Calculations on free holes in Ga2AlN3 (Imm2) with HSE06 + spin-orbit coupling yield a (S²σ/τ)_max at T = 300 K of 26 ×10¹⁰ W/(m K² s), a (S²σ/τ)_max at T = 600 K of 69 ×10¹⁰ W/(m K² s) and a (S²σ/τ)_max at T = 900 K of 110 ×10¹⁰ W/(m K² s).

Calculations on NiPd2Pt2 (R-3m) with r²SCAN yield a mean imaginary dielectric constant ε₂ due to interband transitions at wavelengths of 800 to 2500 nm of 56.

With MACE-MPA-0+D3(BJ) (machine-learned potential), we obtain for As2SeS2O2 (C2/c) a mean atomic volume of 19 A^3/atom.

With r²SCAN, we obtain for ordered AuCd0.75Zn0.25 (Cmmm) a mean atomic volume of 18 A^3/atom.

With r²SCAN, we obtain for VNiRhGa (I-4m2) an ωp of 3.05 eV, an RMS Fermi velocity of 3.54 ×10⁵ m/s, a product of electrical resistivity ρ and carrier mean free path λ of 20.6 ×10⁻¹⁶ Ω m², a lowest free-carrier plasma energy of 2.44 eV, a Drude plasma energy (maximum over directions) of 3.31 eV and a ρλ along the most favorable axis of 17.8 ×10⁻¹⁶ Ω m².

With r²SCAN, we obtain for V8Al7 (P4_2/mnm) an ωp of 1.48 eV, an RMS Fermi velocity of 1.29 ×10⁵ m/s, a product of electrical resistivity ρ and carrier mean free path λ of 34.1 ×10⁻¹⁶ Ω m², a lowest free-carrier plasma energy of 1.21 eV, a Drude plasma energy (maximum over directions) of 1.90 eV and a ρλ along the most favorable axis of 24.1 ×10⁻¹⁶ Ω m².

With r²SCAN, we obtain for Hf3Zr3NiSn2 (P-62m) an average Hf Bader charge of 0.88 e, an average Zr Bader charge of 1.04 e, an average Ni Bader charge of -2.28 e and an average Sn Bader charge of -1.75 e.

Calculations on CrRuIr2 (P4/mmm) with r2SCAN + spin-orbit coupling yield a m_orb(Cr) for M ∥ c of 0.008 μ_B and a mL(Cr) with spins along the a direction of 0.035 μ_B.

With r2SCAN+rVV10, we obtain for AlGaN2 (100) [wurtzite (11-20)] with a MgS (100) overlayer a work of separation W_sep of 2.47 J/m^2, a minimum distance across the interface d_min of 2.07 Å and an interfacial dipole energy of -0.70 eV.

Calculations on LiTiO(PO4) (Pnma) with r²SCAN (remark: without LO-TO splitting) yield a maximum zone-center phonon frequency (no LO-TO splitting) of 1142 1/cm.

Calculations on Zr3Pd2Si4 (C2/m) with r²SCAN yield a mean atomic volume of 17 A^3/atom.

Calculations on InSb-I (+1.6% (110) biaxial strain, out-of-plane dimension fixed) with SG4 yield an E_strained − E_unstrained of 5.304 meV/atom and a mean biaxial stress (tension positive) of 1.500 GPa.

With HSE06, we obtain for Ba4N2FI (R-3m) (remark: without LO-TO splitting) a maximum zone-center phonon frequency (no LO-TO splitting) of 418 1/cm.

Calculations on an Ag (111) coating on TeO2 (100) with r2SCAN+rVV10 (remark: this method failed a lab check: a work of adhesion's change between two substrates) yield a work of separation W_sep of 0.370 J/m^2, a W_adh (upper limit 2 × metal surface energy) of 0.371 J/m^2 and a Young's contact angle of 134 degrees.

Calculations on CoNi2Cu2 (P-3m1) with r²SCAN yield a stiffness coefficient c11 of 341 GPa, a stiffness coefficient c12 of 155 GPa, a stiffness coefficient c13 of 106 GPa, a stiffness coefficient c33 of 349 GPa, a stiffness coefficient c44 of 58.0 GPa and a stiffness coefficient c14 of -19.8 GPa.

Calculations on Ti2Co2Ir2ZnGa (P-4m2) with r²SCAN yield a stiffness coefficient c11 of 337 GPa, a stiffness coefficient c12 of 97.4 GPa, a stiffness coefficient c13 of 179 GPa, a stiffness coefficient c33 of 256 GPa, a stiffness coefficient c44 of 123 GPa and a stiffness coefficient c66 of 37.2 GPa.

Calculations on Hf2Se3S (P-3m1) with HSE06 yield an optical permittivity ε_opt of 8.23, a refraction index of 2.87, a n_max − n_min of 0.806, a reflectivity below the band gap of 0.233 and an optical polarizability of 24.9 Å³ per formula unit.

With r²SCAN, we obtain for NiAs2/diamond (111) a specific interfacial energy of 3.49 J/m^2.

Calculations on NaGe3P3 (Pmc2_1) (at the r²SCAN equilibrium geometry) with CAM-B3LYP yield a theoretical smallest direct gap of 4.62 eV.

With r2SCAN+rVV10 with HSE06 band edges, we obtain for Fm-3m Mg2Sn(110) on Fm-3m BaTe(100) a valence band offset Ev(Mg2Sn) − Ev(BaTe) of 1.79 eV and a conduction band offset Ec(Mg2Sn) − Ec(BaTe) of -0.216 eV.

With r2SCAN+rVV10, we obtain for MnAu2(CN)8·8H2O (P-1) a stiffness coefficient c45 of -2.2 GPa, a stiffness coefficient c46 of -0.1 GPa and a stiffness coefficient c56 of 0.0 GPa.

With r²SCAN, we obtain for Ti6RhGa (Pmna) a mean atomic volume of 16 A^3/atom.

With r2SCAN+U, we obtain for Ca2CrNbO6 (P2_1/c) an energy above the ground-state hull of 0.0 meV/atom and a ρ of 4.65 g cm⁻³.

With r²SCAN, we obtain for Mg2Se3O8 (C2/c) a stiffness coefficient c46 of -3.1 GPa.

Calculations on Fe9AsTe7(1 1 0) (P4mm) with r²SCAN yield a surface formation energy of 0.8 J/m^2.

With r²SCAN, we obtain for Ca2Pd3Al (R-3m) (remark: without LO-TO splitting) a maximum zone-center phonon frequency (no LO-TO splitting) of 289 1/cm.

Calculations on ScPd4CuGa2 (P4/mmm) with r²SCAN yield a mean Bader atomic volume of scandium of 9.6 Å3, a mean Bader atomic volume of palladium of 17.7 Å3, a mean Bader atomic volume of copper of 11.5 Å3 and a mean Bader atomic volume of gallium of 13.1 Å3.

Calculations on BiCrGeO6 (P4_2nm) with r2SCAN+U yield a magnitude of the Cr spin magnetic moment with spin-orbit coupling of 2.40 μ_B.

Calculations on NiC2O4 (P2_1/c) with r2SCAN+U yield a shear elastic modulus of 47.5 GPa, an elastic modulus of 116 GPa, a negative ratio of transverse to axial strain of 0.22, a ρ of 3.54 g cm⁻³, a bulk modulus of 56.4 GPa and a universal anisotropy index A^U of 2.5.

Calculations on HgSnS3 (P21/m) with HSE06 (remark: or more) yield a mh* in the heaviest direction (HSE06) of 50 m_0.

With HSE06+D3, we obtain for Nb2Mo2O11 (R-3m) a theoretical Eg of 3.6 eV.

With r²SCAN, we obtain for SrRhGeN (P4/nmm) a Sr 4d partial density of states at the Fermi level per eV per Sr atom of 0.064, a Rh 4d partial density of states at the Fermi level per eV per Rh atom of 0.20, a Ge 4s partial density of states at the Fermi level per eV per Ge atom of 0.035, a Ge 4p partial density of states at the Fermi level per eV per Ge atom of 0.065 and a N 2p partial density of states at the Fermi level per eV per N atom of 0.070.